Simulation summary

Q: What does DFT-r2SCAN give for LaPd2As2 (P4/nmm)?
A: The average Bader charge of La is 1.65 e, the average Bader charge of Pd is -0.43 e and the average Bader charge of As is -0.40 e.

Q: What does DFT-r2SCAN give for tetragonal Cu2NbGe (P4/mmm)?
A: The Ge 4p electron count per atom (filled states) is 3.0 and the centre of gravity of the occupied Ge 4p states with respect to the Fermi energy is -4.06 eV.